First-principles data

GeInSbSe4 (I-4m2)
functional: DFT-PBEsol
unit cell volume: 345.8 Å³
number of formula units Z: 2

ThGe (I4_1md)
functional: DFT-r2SCAN
unit cell volume: 227.6 Å³
number of formula units Z: 4

Ta3NbW2Ru2 (Pmm2)
functional: PET-OMat-S (machine-learned potential)
unit-cell volume: 132.4 Å³
number of formula units Z: 1

SnPb3SSe2Te (Pmmm)
functional: DFT-PBEsol
unit cell volume (8 atoms): 226.7 Å³

ScNbNi4Al2 (P-6m2)
functional: SevenNet-l3i5 (machine-learned potential)
unit cell volume: 113.1 Å³
number of atoms in the cell: 8

Rb4LiAgO4 (C2/m)
functional: DFT-r2SCAN
unit cell volume: 356.4 Å³
number of atoms in the cell: 20

Cu2ZnGe (Fm-3m)
functional: DFT-r2SCAN
unit cell volume: 213.8 Å³
number of formula units Z: 4

BaCa2As2 (Cmc2_1)
functional: DFT-PBEsol
unit cell volume (20 atoms): 603.0 Å³

orthorhombic BaBr2 (Pnma)
functional: DFT (LDA)
unit cell volume: 378.1 Å³
number of atoms in the cell: 12
volume per atom: 31.51 Å³

Na3Ba2SrAsSb2 (Amm2)
functional: DFT-r2SCAN
unit cell volume (18 atoms): 590.5 Å³

Li2In3Zr10N15 (C2)
functional: DFT-r2SCAN
cell volume (Z = 4): 1444 Å³

ZnInGeN3 (P21)
functional: DFT-r2SCAN
cell volume V (12 atoms): 151.7 Å³

HfTaN2 (P-6m2)
functional: DFT-r2SCAN
unit-cell volume: 44.21 Å³
number of atoms in the cell: 4
volume per atom: 11.05 Å³

CaCuTeF (P4/nmm)
functional: r2SCANh
unit-cell volume: 150.7 Å³
number of formula units Z: 2
volume per atom: 18.84 Å³

LiCuGa2S4 (I-4)
functional: r2SCAN+rVV10
cell volume V (16 atoms): 302.7 Å³

Co3Pt2Ni2 (I4/mmm)
functional: EAM (force field)
unit-cell volume (Z = 2): 166.9 Å³

Re3CoSi4 (R3)
functional: DFT-r2SCAN
volume of the unit cell (hexagonal axes): 311.5 Å³
number of formula units Z: 3

LiMgN (Pnma)
functional: DFT-HSE06
unit cell volume: 123.0 Å³
number of atoms in the cell: 12

Cu2AlBS4 (Fmm2)
functional: SevenNet-0 (machine-learned potential)
conventional cell volume (32 atoms): 522.7 Å³
volume per atom: 16.33 Å³

ZrPtS4 (C2/m)
functional: PET-OMAD-S+D3(BJ) (machine-learned potential)
unit cell volume (Z = 8): 898.9 Å³
volume per atom: 18.73 Å³

GaZr3Te3 (P2_1/m)
functional: DFT-r2SCAN
unit cell volume (14 atoms): 370.3 Å³

W2MoCo (Fm-3m)
functional: DFT-PBEsol
volume of the conventional unit cell (Z = 4): 229.6 Å³

O3-LiCoO2
functional: DFT-PBEsol
cell volume V (hexagonal axes, Z = 3): 94.70 Å³
volume per atom: 7.892 Å³

Sc4TiVNi6 (C2/m)
functional: PET-OMat-S (machine-learned potential)
volume of the unit cell: 360.3 Å³
number of atoms in the cell: 24
volume per atom: 15.01 Å³